Ba2Pd5Sb4 [Fmmm]
functional: r2SCAN+rVV10
CIELAB lightness L*: 73
CIELAB a*: -2
CIELAB yellow-blue coordinate b*: 9
CIELAB chroma C*: 9

Ni<sub>2</sub>GeTe [Pmmn]
functional: r²SCAN
average atomic basin volume of nickel from Bader analysis: 12.2 Å^3
average atomic basin volume of germanium from Bader analysis: 16.3 Å^3
average atomic basin volume of tellurium from Bader analysis: 22.9 Å^3

ZrNiRhSi2 [I-4m2]
functional: r²SCAN
Fermi-level density of states: 0.48 per eV per atom

PdAuGa<sub>4</sub> [P4/mmm]
functional: r²SCAN
shear modulus: 19.1 GPa
Young's modulus (Y): 53.6 GPa
lateral contraction ratio ν: 0.41
mass per unit volume: 8.93 g/cm^3
bulk modulus: 95.1 GPa
A<sub>U</sub>: 0.78

PdPt2Bi2 [R-3m], +2% biaxial strain in the (0001) plane
functional: SevenNet-0 (machine-learned potential)
softest optical mode frequency at q = 0 (negative if unstable): 52.74 cm⁻¹

Zn<sub>2</sub>SeTe [I-42d]
functional: vdW-DF-cx
direction-averaged hole mass m<sub>h</sub> (harmonic mean): 0.216 mₑ

Be<sub>2</sub>HgZnS<sub>4</sub> [R3m]
functional: HSE
calculated E<sub>gap</sub>: 2.13 eV

La<sub>2</sub>RuIr<sub>3</sub>Si<sub>4</sub> [P-4m2]
functional: r²SCAN
Im ε<sub>inter</sub> at ħω = 3 eV: 12
Im ε<sub>inter</sub> at ħω = 5 eV: 9.0

amorphous Ge<sub>39</sub>S<sub>61</sub>
functional: r2SCAN+rVV10
remark: a learned potential made the glass; this method failed its lab check; its conductivities tend to be low
κ<sub>AF</sub> at 100 K: 0.190 W m-1 K-1
κ<sub>AF</sub> at 150 K: 0.214 W m-1 K-1
κ<sub>AF</sub> at 200 K: 0.228 W m-1 K-1
κ<sub>AF</sub> at 250 K: 0.235 W m-1 K-1
κ<sub>AF</sub> at 400 K: 0.245 W m-1 K-1
κ<sub>AF</sub> at 500 K: 0.248 W m-1 K-1

BaMnSiSe<sub>4</sub> [P2<sub>1</sub>/m]
functional: r2SCAN+rVV10
shear modulus: 18.3 GPa
Young's modulus (Y): 46.9 GPa
lateral contraction ratio ν: 0.28
mass per unit volume: 4.82 g/cm^3
bulk modulus: 34.8 GPa
A<sub>U</sub>: 0.87

Cs<sub>2</sub>InI<sub>5</sub> [P4/mmm]
functional: GGA-PBEsol
elastic stiffness constant C<sub>33</sub>: 31.02 GPa
elastic stiffness constant C<sub>44</sub>: 1.57 GPa
Poisson's ratio (Hill): 0.343
polycrystalline longitudinal sound velocity: 1.808 km s⁻¹
isotropic aggregate V<sub>S</sub>: 0.884 km s⁻¹
Debye temperature from elastic constants: 80.86 K

cubic Li<sub>3</sub>Sb
functional: PBEsol+D3
calculated E<sub>gap</sub>: 0.74 eV
experimental value: band gap 1.25 eV (β)

MgBeZnTe<sub>3</sub> [P3m1]
functional: PET-MAD-S 1.6 (machine-learned potential)
formation energy from the elements: -0.67 eV/atom

CaCu3B [P4mm]
functional: r2SCAN+rVV10
DOS near E<sub>F</sub> (about ±0.2 eV): 0.255 states/eV per atom

Zn<sub>2</sub>TeF<sub>8</sub> [C2/m]
functional: r²SCAN
splitting of the top two valence bands: 1.46 eV

CaPtGe [Pnma]
functional: r²SCAN
Im ε<sub>inter</sub> at ħω = 0.5 eV: 65
Im ε<sub>inter</sub> at ħω = 0.75 eV: 42
Im ε<sub>inter</sub> at ħω = 1 eV: 28
Im ε<sub>inter</sub> at ħω = 1.25 eV: 21
Im ε<sub>inter</sub> at ħω = 1.5 eV: 16
Im ε<sub>inter</sub> at ħω = 2 eV: 9.8